r2SCAN meta-GGA predicts that Al5AuLa (P4/mmm) has a wavelength (dip in reflectance) of 610 nm and a reflectance (dip in reflectance) of 56 %.